DFT results

tetragonal Zn2SnSe4 (space group I-4) | r2SCAN and r2SCAN+rVV10 (remark: signs depend on the cell's orientation) | EO coefficient r41: 4.31 pm/V | EO coefficient r63: 4.23 pm/V | EO coefficient r51: 1.24 pm/V | EO coefficient r13: 0.81 pm/V
cubic antiperovskite Ba3SnN | r2SCAN+rVV10 | magnetic moment: 0.16 μB/atom
monoclinic Pr4CuBr5 (space group C2/m) | r2SCAN+rVV10 | electron occupation of the 5d subshell per praseodymium atom: 2.1 | centre of gravity of the occupied Pr 5d states with respect to the Fermi energy: -2.31 eV | electron occupation of the 3d subshell per copper atom: 9.6 | centre of gravity of the occupied Cu 3d states with respect to the Fermi energy: -3.45 eV | electron occupation of the 4p subshell per bromine atom: 5.3 | centre of gravity of the occupied Br 4p states with respect to the Fermi energy: -5.21 eV
beta-barium metaphosphate, at 300 K | r2SCAN meta-GGA | v_median of heat carriers along the axis of smallest κ: 1.8 km/s | median lifetime of heat-carrying phonons along the direction of lowest thermal conductivity: 4.3 ps
V5RhCd2 (space group P-4m2) | MACE-MPA-0 (machine-learned potential) | lowest Γ-point phonon frequency excluding acoustic modes (imaginary reported as negative): 51.75 cm⁻¹
YSc4In5 (space group P4/mmm) | r2SCAN meta-GGA | Bader partial charge averaged over Y sites: 1.25 e | Bader partial charge averaged over Sc sites: 1.29 e | Bader partial charge averaged over In sites: -1.28 e
SrWON2 (space group Pca21) | r2SCAN meta-GGA (remark: signs depend on the cell's orientation) | clamped-ion electro-optic coefficient r33: -1.78 pm/V | clamped-ion electro-optic coefficient r51: -1.72 pm/V | clamped-ion electro-optic coefficient r42: -1.59 pm/V | clamped-ion electro-optic coefficient r13: -1.32 pm/V | clamped-ion electro-optic coefficient r23: -1.43 pm/V
SrCu2GaS4 (space group I-42m) | r2SCAN meta-GGA | mean atoms-in-molecules (AIM) basin volume for Sr: 17.8 Å³ | mean atoms-in-molecules (AIM) basin volume for Cu: 14.6 Å³ | mean atoms-in-molecules (AIM) basin volume for Ga: 11.6 Å³ | mean atoms-in-molecules (AIM) basin volume for S: 24.9 Å³